We ran r2SCAN on InSn (space group P4/mmm) and found that its absorption of a small sphere in water (400 to 700 nm) is 4.1 μm²/μm³ and its absorption of a small sphere in water (700 to 1350 nm) is 1.4 μm²/μm³.

When CuS2 (space group Pa-3) is calculated with r²SCAN+rVV10, the absorption of a small sphere in water (400 to 700 nm) is 11 μm²/μm³ and the absorption of a small sphere in water (700 to 1350 nm) is 25 μm²/μm³.

When ZrNiZn2 (space group Pmmn) is calculated with r2SCAN, the absorption of a small sphere in water (400 to 700 nm) is 20 μm²/μm³ and the absorption of a small sphere in water (700 to 1350 nm) is 5.6 μm²/μm³.

We ran r2SCAN on Ba2Ir12Si7 (space group P-6) and found that its absorption of a small sphere in water (400 to 700 nm) is 13 μm²/μm³ and its absorption of a small sphere in water (700 to 1350 nm) is 4.1 μm²/μm³.

We ran r2SCAN on TiNbV (space group P4/nmm) and found that its absorption of a small sphere in water (400 to 700 nm) is 13 μm²/μm³ and its absorption of a small sphere in water (700 to 1350 nm) is 4.1 μm²/μm³.

We ran r2SCAN on TaNbMo3 (space group C2/m) and found that its absorption of a small sphere in water (400 to 700 nm) is 10 μm²/μm³ and its absorption of a small sphere in water (700 to 1350 nm) is 3.7 μm²/μm³.

When Sc5TiP6 (space group C2/m) is calculated with r2SCAN, the absorption of a small sphere in water (400 to 700 nm) is 13 μm²/μm³ and the absorption of a small sphere in water (700 to 1350 nm) is 6.2 μm²/μm³.

When Yb3SbBr3 (space group Pm-3m) is calculated with r²SCAN+rVV10, the absorption of a small sphere in water (400 to 700 nm) is 9.1 μm²/μm³ and the absorption of a small sphere in water (700 to 1350 nm) is 5.9 μm²/μm³.

When La5Sb4S (space group Immm) is calculated with r²SCAN+rVV10, the absorption of a small sphere in water (400 to 700 nm) is 12 μm²/μm³ and the absorption of a small sphere in water (700 to 1350 nm) is 3.7 μm²/μm³.

We ran r2SCAN on V6FeGa (space group Pm-3) and found that its absorption of a small sphere in water (400 to 700 nm) is 11 μm²/μm³ and its absorption of a small sphere in water (700 to 1350 nm) is 2.9 μm²/μm³.

When Sr2RhC2 (space group P-3m1) is calculated with r2SCAN, the absorption of a small sphere in water (400 to 700 nm) is 19 μm²/μm³ and the absorption of a small sphere in water (700 to 1350 nm) is 10 μm²/μm³.

We ran r2SCAN on SrRuZn3 (space group Pm-3m) and found that its absorption of a small sphere in water (400 to 700 nm) is 23 μm²/μm³ and its absorption of a small sphere in water (700 to 1350 nm) is 17 μm²/μm³.

When La2Pd2SbP (space group P-6m2) is calculated with r2SCAN, the absorption of a small sphere in water (400 to 700 nm) is 14 μm²/μm³ and the absorption of a small sphere in water (700 to 1350 nm) is 2.4 μm²/μm³.

We ran r2SCAN on CaMg10Ag2 (space group Fmmm) and found that its absorption of a small sphere in water (400 to 700 nm) is 12 μm²/μm³ and its absorption of a small sphere in water (700 to 1350 nm) is 2.6 μm²/μm³.

We ran r2SCAN on Pd5AuAs2 (space group Immm) and found that its absorption of a small sphere in water (400 to 700 nm) is 21 μm²/μm³ and its absorption of a small sphere in water (700 to 1350 nm) is 4.8 μm²/μm³.

We ran r2SCAN on La3Rh2PtIn3 (space group P-62m) and found that its absorption of a small sphere in water (400 to 700 nm) is 16 μm²/μm³ and its absorption of a small sphere in water (700 to 1350 nm) is 6.5 μm²/μm³.

We ran r2SCAN on Pd2AlSn (space group P4/mmm) and found that its absorption of a small sphere in water (400 to 700 nm) is 21 μm²/μm³ and its absorption of a small sphere in water (700 to 1350 nm) is 3.9 μm²/μm³.

We ran r2SCAN on Mg2FeRh4Sn (space group P4/mmm) and found that its absorption of a small sphere in water (400 to 700 nm) is 13 μm²/μm³ and its absorption of a small sphere in water (700 to 1350 nm) is 5.1 μm²/μm³.

When Li2Au4AlSn (space group R-3m) is calculated with r2SCAN, the absorption of a small sphere in water (400 to 700 nm) is 12 μm²/μm³ and the absorption of a small sphere in water (700 to 1350 nm) is 3.2 μm²/μm³.

We ran r2SCAN on Ag3BS4 (space group Pmn21) and found that its absorption of a small sphere in water (400 to 700 nm) is 16 μm²/μm³ and its absorption of a small sphere in water (700 to 1350 nm) is 22 μm²/μm³.

When Hf3GaCN (space group P-3m1) is calculated with r2SCAN, the absorption of a small sphere in water (400 to 700 nm) is 16 μm²/μm³ and the absorption of a small sphere in water (700 to 1350 nm) is 5.4 μm²/μm³.

We ran r2SCAN on LaNiPtZn (space group R3m) and found that its absorption of a small sphere in water (400 to 700 nm) is 19 μm²/μm³ and its absorption of a small sphere in water (700 to 1350 nm) is 5.5 μm²/μm³.

When CaLaIr4 (space group F-43m) is calculated with r2SCAN, the absorption of a small sphere in water (400 to 700 nm) is 14 μm²/μm³ and the absorption of a small sphere in water (700 to 1350 nm) is 2.4 μm²/μm³.

We ran r2SCAN on Nb6AlSn (space group Amm2) and found that its absorption of a small sphere in water (400 to 700 nm) is 11 μm²/μm³ and its absorption of a small sphere in water (700 to 1350 nm) is 3.7 μm²/μm³.